* Pb6SiS8 (F-43m): hybrid DFT (HSE06) computed band gap 2.8 eV
* I-42m Cu2ZnGeS4(001) on P42/nmc HfO2(001): r2SCAN+rVV10 with HSE06 band edges VBO (Cu₂ZnGeS₄ relative to HfO₂) 3.65 eV, CBO (Cu₂ZnGeS₄ relative to HfO₂) -1.00 eV
* CaInNbO5 (C2/c), holes: HSE06 + spin-orbit coupling Seebeck coefficient at 900 K and a carrier concentration of 1e+18 cm⁻³ 802 μV K⁻¹, Seebeck coefficient at 900 K and a carrier concentration of 1e+19 cm⁻³ 604 μV K⁻¹, Seebeck coefficient at 900 K and a carrier concentration of 1e+20 cm⁻³ 405 μV K⁻¹, Seebeck coefficient at 900 K and a carrier concentration of 1e+21 cm⁻³ 204 μV K⁻¹
* tetragonal Nd₂PdGa₁₂ (P4/nbm, #125): DFT (r2SCAN) shear elastic modulus 46.3 GPa, tensile modulus 116 GPa, Poisson's ratio (μ) 0.26, ρ_calc 7.17 g cm⁻³, modulus of hydrostatic compression 78.8 GPa, A^U 0.19
* orthorhombic Cs₅Sr (Cmmm, #65): DFT (r2SCAN) net spin moment 0.0 Bohr magnetons per atom
* ferroelectric orthorhombic HfO₂, Sr–Ta complex (SrHf–TaHf): DFT (r2SCAN) metastable transition level ε(0/1−) measured from the VBM 0.25 eV, metastable transition level ε(2−/3−) measured from the VBM 4.65 eV
* trigonal Pa(SO₄)₂I (P3̄m1, #164): r2SCAN shifted to the HSE06 gap static index of refraction (electronic only) 2.13, electronic contribution to the dielectric constant 4.52, static electronic birefringence 0.583, birefringence at a wavelength of 589 nm 0.564, E_onset (direct absorption, α = 1/μm) 1.89 eV, computed offset of the absorption onset above the band gap 0.17 eV
* monoclinic ordered PbSe₀.₂S₀.₈ (C2/m, #12): r2SCAN+rVV10 energy above the convex hull 3 meV/atom, E_coh 3.72 eV/atom, ρ_calc 7.72 g cm⁻³, formation energy with SOC -0.551 eV/atom